Task: estimate the r2SCAN result for PdMgF6 [R-3].
Answer: Fröhlich coupling α of the electrons 6.17, Fröhlich coupling α of the holes 4.89, binding of the holes' large polaron 331.5 meV, mean energy of the longitudinal polar phonons 63 meV and electronic permittivity behind the polarons 2.80

Q: What does r2SCAN give for germanium(IV) fluoride (GeF4) [I-43m]?
A: The Fröhlich coupling α of the electrons is 2.99, the binding of the electrons' large polaron is 152.6 meV, the Fröhlich coupling α of the holes is 7.65, the mean energy of the longitudinal polar phonons is 49 meV, the electronic permittivity behind the polarons is 1.85 and the static permittivity behind the polarons is 3.0.

Q: What does r2SCAN give for delafossite AgScO2 [R-3m]?
A: The Fröhlich coupling α of the electrons is 1.24, the binding of the electrons' large polaron is 87.7 meV, the Fröhlich coupling α of the holes is 1.63, the binding of the holes' large polaron is 117.2 meV, the electronic permittivity behind the polarons is 5.38 and the static permittivity behind the polarons is 12.2.

Task: estimate the r²SCAN+rVV10 result for GaTeCl [Pnnm].
Answer: Fröhlich coupling α of the electrons 1.26 and binding of the electrons' large polaron 28.6 meV

Q: What does r²SCAN+rVV10 give for bismuth iodide (BiI3) [P-31m]?
A: The Fröhlich coupling α of the electrons is 1.58, the binding of the electrons' large polaron is 24.9 meV, the Fröhlich coupling α of the holes is 4.31, the binding of the holes' large polaron is 72.1 meV, the mean energy of the longitudinal polar phonons is 16 meV and the static permittivity behind the polarons is 13.4.

Q: What does r²SCAN+rVV10 give for zinc selenogallate (ZnGa2Se4) [P-42m]?
A: The Fröhlich coupling α of the electrons is 0.41, the binding of the electrons' large polaron is 11.8 meV, the Fröhlich coupling α of the holes is 0.96, the binding of the holes' large polaron is 27.8 meV, the mean energy of the longitudinal polar phonons is 29 meV and the static permittivity behind the polarons is 10.1.

Task: estimate the r2SCAN result for BaSb2O4 [C2/m].
Answer: Fröhlich coupling α of the electrons 5.06, binding of the electrons' large polaron 243.8 meV, electronic permittivity behind the polarons 3.56, static permittivity behind the polarons 32.3 and mean energy of the longitudinal polar phonons 44 meV